formula & space group & case & functional & remark & result \\
\hline
titanite-type AlCaSiO$_4$F & - & - & r²SCAN & - & vibrational contribution to the free energy at 50 K 86 meV/atom; vibrational contribution to the free energy at 100 K 85 meV/atom; vibrational contribution to the free energy at 200 K 79 meV/atom; vibrational contribution to the free energy at 298 K 68 meV/atom; vibrational contribution to the free energy at 600 K 0.0 meV/atom; vibrational contribution to the free energy at 1000 K -143 meV/atom \\
PbHg$_3$Se$_4$ & P-43m & - & HSE06 & - & hole effective mass (harmonic mean over directions) 1.333 m0; energy of mixing ΔE$_{mix}$ (reference states: HgSe and PbSe, both in space group F-43m) 28.83 meV/atom \\
Ni$_2$Co$_7$Zr$_3$ & R-3m & - & r²SCAN & - & NN Co–Co separation 2.37 Å; shortest Co–Ni bond length 2.43 Å; shortest Zr–Co bond length 2.73 Å; shortest Zr–Ni bond length 2.73 Å \\
Cu$_2$ZrMg & Fm-3m & - & r²SCAN & - & λ at the reflectance dip 580 nm; R$_{min}$ at the reflectivity dip 43 % \\
Bi$_3$MgLa & Pbcm & - & r2SCAN+rVV10 & - & electronic DOS at the Fermi energy 0.46 per eV per atom \\
Ba$_{0.5}$Pb$_{0.5}$TiO$_3$/SrSn$_{0.5}$Ti$_{0.5}$O$_3$ interface (substrate: GdScO$_3$(001)) & - & - & a dielectric-dependent hybrid with spin–orbit coupling & this method failed a lab check: barrier for electrons & conduction-band offset (SrSn$_{0.5}$Ti$_{0.5}$O$_3$ minus Ba$_{0.5}$Pb$_{0.5}$TiO$_3$) 1.43 eV \\
Ti3Co2Sn3 & P-62m & - & r²SCAN & - & 11 component of the elastic stiffness tensor in Voigt notation 197 GPa; 12 component of the elastic stiffness tensor in Voigt notation 79.7 GPa; 13 component of the elastic stiffness tensor in Voigt notation 77.4 GPa; 33 component of the elastic stiffness tensor in Voigt notation 202 GPa; 44 component of the elastic stiffness tensor in Voigt notation 80.6 GPa \\
Zn$_2$Pd$_4$La$_3$ & C2/m & - & r²SCAN & - & free-carrier plasma energy without interband screening 3.40 eV; minimum unscreened ħω_p over polarizations 2.93 eV; lowest plasmon excitation energy 11.06 eV; localised surface plasmon Q factor (−ε$_1$/ε$_2$) for 633 nm light 0.31; α$_s$ (opaque sample) 42 %; luminous transmittance T$_{lum}$ for a 10 nm thin film 38 % \\
Ga$_4$CdP$_4$S & R3m & antisite sulfur on the phosphorus sublattice, site 3a at 0 0 0.05, in the growth that favours it most & r2SCAN with HSE06 band edges & - & formation energy (charge +1, Fermi level at VBM) -0.87 eV; formation energy (charge 0, Fermi level at VBM) 1.47 eV \\
FeAsTe & P2$_1$/c & - & r²SCAN & - & formation energy per atom -0.1 eV/atom \\
Mo$_3$V$_3$Nb$_2$ & Immm & - & r²SCAN & - & spectral width of the indefinite-permittivity range 0.00 eV; ⟨ε$_2$^inter⟩ (800–2500 nm) 47 \\
ScRbO$_2$ & I-42d & zirconium-for-scandium substitution, 1 in 8 & HSE06 & - & computed widest gap in the density of states around E$_F$ 4.726 eV; computed electronic gap between occupied and empty levels 0.000 eV \\
In$_2$ScLiI$_6$ & R3 & - & r2SCAN+rVV10 & - & absolute value of eQV_zz/h at the scandium nucleus 1.31 MHz; highest ν$_{NQR}$(Sc) 0.280 MHz \\
Al$_2$Fe$_9$La & P4/mbm & - & r²SCAN & - & number of 5d electrons per lanthanum atom in filled states 2.6; La 5d-band center vs. E$_F$ (occupied states) -2.38 eV; number of 4f electrons per lanthanum atom in filled states 0.2; La 4f-band center vs. E$_F$ (occupied states) -1.64 eV; number of 3d electrons per iron atom in filled states 6.7; Fe 3d-band center vs. E$_F$ (occupied states) -2.63 eV \\
Pb$_2$TlF$_5$ & I4/mmm & on the lattice of CsPb2F5 & vdW-DF3-opt2 & - & Voigt–Reuss–Hill shear modulus 10.85 GPa; modulus of elasticity (Hill average) 28.37 GPa; elastic modulus C$_{11}$ 87.38 GPa; elastic modulus C$_{12}$ 33.06 GPa; elastic modulus C$_{13}$ 4.30 GPa \\
C$_4$H$_7$ClN$_2$Na$_2$O$_4$S & Imma & nitrogen vacancy & r2SCAN+rVV10 with HSE06 band edges & - & unpaired-electron count n$_{unp}$ at a net charge of +1 0.00; unpaired-electron count n$_{unp}$ at a net charge of 0 1; unpaired-electron count n$_{unp}$ at a net charge of -1 0.00 \\